1. rhombohedral Ba2ClSb [No. 166]: r2SCAN+rVV10 largest Brillouin scattering figure of merit n⁷p²/ρv 2423.1 10⁻⁹ m² s/kg, dn_avg/dP 72.03 10⁻³ per GPa, maximum stress-optic coefficient 132.51 per TPa
2. tetragonal Cl7Cs3Hg2 [No. 139]: r2SCAN+rVV10 largest Brillouin scattering figure of merit n⁷p²/ρv 283.7 10⁻⁹ m² s/kg, dn_avg/dP 17.63 10⁻³ per GPa, maximum stress-optic coefficient 29.43 per TPa, maximum acousto-optical figure of merit n⁶p²/(ρv³) for longitudinal sound waves 26.8 10⁻¹⁵ s³/kg